## Sr₆CaSn(BO₃)₆ (R3̄)
r2SCAN meta-GGA results
unit cell volume (hexagonal axes, 96 atoms): 1208 Å³

## sodium ruthenium oxide Na₂RuO₃ (C2/m)
DFT (PBE) results
unit cell volume: 277.4 Å³
number of formula units Z: 4

## Sc₄GeSe₂O (P2/m)
HSE06 hybrid DFT results
unit cell volume: 144.8 Å³
number of atoms in the cell: 8

## YPdAu4 (Cmcm)
HSE06 hybrid DFT results
unit cell volume (24 atoms): 446.4 Å³

## In₂Al₂P₃As (Amm2)
MACE-MPA-0 (machine-learned potential) results
unit cell volume: 385.5 Å³
number of atoms in the cell: 16
volume per atom: 24.09 Å³

## intermetallic Zr₂V₃Cr (R3̄m)
DFT (PBEsol) results
unit cell volume (hexagonal axes, 18 atoms): 281.0 Å³
volume per atom: 15.61 Å³

## CsMnTe2 (I-4m2)
r2SCAN meta-GGA results
unit cell volume (8 atoms): 303.9 Å³

## zirconium carbide Zr₉C (Cmmm)
r2SCAN meta-GGA results
unit cell volume: 429.6 Å³
number of atoms in the cell: 20
volume per atom: 21.48 Å³

## MnS (Cmc21)
DFT (PBE) results
unit cell volume (Z = 4): 165.6 Å³

## Sc2HfHg3C2 (P-3m1)
r2SCAN+rVV10 results
unit cell volume (Z = 1): 141.0 Å³

## RbSiH₃ (R3m)
r2SCAN meta-GGA results
unit cell volume (hexagonal axes): 310.9 Å³
number of formula units Z: 3
volume per atom: 20.73 Å³

## lithium lutetium chloride LiLuCl₄ (I4₁/a)
PET-MAD-S 1.6 (machine-learned potential) results
unit cell volume: 524.1 Å³
number of formula units Z: 4